Computed values

We ran r2SCAN+rVV10, for the best-conducting or the mean polarisation on CuSrP in P63/mmc and found that its photon energy at which the imaginary part of the interband dielectric function reaches 1 (highest-conductivity polarization or polarization average) is 1.69 eV.
When LiI3 in P-62c is calculated with r2SCAN+D4, for the best-conducting or the mean polarisation, the photon energy at which the imaginary part of the interband dielectric function reaches 1 (highest-conductivity polarization or polarization average) is 0.74 eV and the lowest plasmon energy (best-conducting or mean polarization) is 4.55 eV.
When NaHgI in Cmcm is calculated with r2SCAN+rVV10, for the best-conducting or the mean polarisation, the photon energy at which the imaginary part of the interband dielectric function reaches 1 (highest-conductivity polarization or polarization average) is 0.39 eV and the lowest plasmon energy (best-conducting or mean polarization) is 1.08 eV.
We ran r2SCAN+rVV10, for the best-conducting or the mean polarisation on NaZrS2 in R-3m and found that its photon energy at which the imaginary part of the interband dielectric function reaches 1 (highest-conductivity polarization or polarization average) is 2.57 eV and its lowest plasmon energy (best-conducting or mean polarization) is 1.82 eV.
When CdLi2Sb in Fm-3m is calculated with r2SCAN, for the best-conducting or the mean polarisation, the photon energy at which the imaginary part of the interband dielectric function reaches 1 (highest-conductivity polarization or polarization average) is 1.24 eV and the lowest plasmon energy (best-conducting or mean polarization) is 1.37 eV.
When Cs4Br3F2 in P-1 is calculated with r2SCAN, for the best-conducting or the mean polarisation, the photon energy at which the imaginary part of the interband dielectric function reaches 1 (highest-conductivity polarization or polarization average) is 1.62 eV and the lowest plasmon energy (best-conducting or mean polarization) is 2.41 eV.
We ran r2SCAN+rVV10, for the best-conducting or the mean polarisation on In3Se4 in R-3m and found that its photon energy at which the imaginary part of the interband dielectric function reaches 1 (highest-conductivity polarization or polarization average) is 1.11 eV and its lowest plasmon energy (best-conducting or mean polarization) is 15.51 eV.
When Sr3Cu2O4Br2 in I4/mmm is calculated with r2SCAN, for the best-conducting or the mean polarisation, the photon energy at which the imaginary part of the interband dielectric function reaches 1 (highest-conductivity polarization or polarization average) is 1.57 eV and the lowest plasmon energy (best-conducting or mean polarization) is 1.58 eV.
When Mg2LiO2 in R-3m is calculated with r2SCAN+rVV10, for the best-conducting or the mean polarisation, the photon energy at which the imaginary part of the interband dielectric function reaches 1 (highest-conductivity polarization or polarization average) is 1.03 eV and the lowest plasmon energy (best-conducting or mean polarization) is 0.82 eV.
When Pd4RbSi4 in I4/m is calculated with r2SCAN, for the best-conducting or the mean polarisation, the photon energy at which the imaginary part of the interband dielectric function reaches 1 (highest-conductivity polarization or polarization average) is 0.61 eV and the lowest plasmon energy (best-conducting or mean polarization) is 11.99 eV.